Calculated properties

* Cu$_{3}$FeC$_{6}$N$_{6}$ (space group No. 162): DFT-PBEsol magnetic moment 0.06 μB per atom
* WNiP (space group P-62m): DFT-PBEsol magnetic moment 0.00 μB per atom
* LiPd2Sn (space group Fm-3m): DFT-r2SCAN magnetic moment 0.00 μB per atom
* Fe$_{4}$O$_{9}$P$_{2}$ (space group No. 14): r²SCAN+U magnetic moment 0.53 μB per atom
* Rb2PuTe3 (space group C2/m): r²SCAN+rVV10 magnetic moment 0.00 μB per atom
* AgPd$_{4}$Mn (space group No. 2), lattice fixed to that of MnPd$_{4}$Cu: DFT-r2SCAN magnetic moment 0.00 μB per atom
* Al$_{2}$Au$_{6}$Cr (space group No. 69): DFT-r2SCAN magnetic moment 0.00 μB per atom
* PtNi8 (space group I4/mmm), (100) surface, 3.7 Å film: DFT-r2SCAN (remark: doubtful) magnetic moment 0.80 μB per atom